formula; space group; functional; remark; net moment per formula unit [μB]
Li7N2F; Cmcm, orthorhombic; DFT (r2SCAN); -; 0.00
AlB2-type UB2; -; DFT-PBE; -; 0.00
cesium iron ruthenium arsenide (CsFeRuAs2); P4/nmm, tetragonal; DFT (r2SCAN); -; 0.00
BC4; R-3m, rhombohedral; DFT-PBE; -; 0.00
lanthanum aluminum oxide (La3AlO6); Cmc21, orthorhombic; DFT (r2SCAN); -; 0.00
Mn3Fe3Sn2; P-6m2; LAK; another spin order may be lower; 16.69
calcium yttrium molybdenum oxide (CaYMo2O6); Pm, monoclinic; r²SCAN+U; -; 0.00
zinc tantalum nitride (ZnTaN2); P63mc, hexagonal; DFT (r2SCAN); the magnetic order is undecided; 0.74